DFT results

Ga2Al3P4As [Imm2] | LDA | lowest optical phonon frequency at Γ (imaginary shown as negative) 74.22 cm^-1
Ta8Pb [I4/mmm] | GGA-PBEsol | lowest optical phonon frequency at Γ (imaginary shown as negative) 58.61 cm^-1
CdHgTe2 [P-4m2], at a pressure of 8 GPa | PET-OMAD-S (machine-learned potential) | lowest optical phonon frequency at Γ (imaginary shown as negative) -37.47 cm^-1
Nb3Zn2 [I4/mmm] | MACE-MPA-0 (machine-learned potential) | lowest optical phonon frequency at Γ (imaginary shown as negative) 79.81 cm^-1
Sc2CuZn3 [R-3m] | PET-OMat-S (machine-learned potential) | lowest optical phonon frequency at Γ (imaginary shown as negative) 86.59 cm^-1
Al4N2PAs [P3m1] | PET-OMat-S (machine-learned potential) | lowest optical phonon frequency at Γ (imaginary shown as negative) 75.55 cm^-1
Cd6Se4TeS [Cm] | Stillinger-Weber (force field) | lowest optical phonon frequency at Γ (imaginary shown as negative) 58.31 cm^-1
Y2HfN [Immm], on the lattice of Sc2HfN | r²SCAN | lowest optical phonon frequency at Γ (imaginary shown as negative) 134.6 cm^-1
Y4NS3 [Cmmm] | GGA-PBEsol | lowest optical phonon frequency at Γ (imaginary shown as negative) 113.7 cm^-1 | electron-phonon mass enhancement parameter λ 0.367 | electron mean free path at 300 K 6.914 nm
CdZn3S2Te2 [P3m1] | PET-MAD-S 1.6 (machine-learned potential) | lowest optical phonon frequency at Γ (imaginary shown as negative) 36.20 cm^-1
Rh2Au3 [I4/mmm] | GGA-PBEsol | lowest optical phonon frequency at Γ (imaginary shown as negative) 61.93 cm^-1
Mg2ScSn [P4/mmm], +2.4% biaxial strain in the (001) plane | HSE | lowest optical phonon frequency at Γ (imaginary shown as negative) 137.4 cm^-1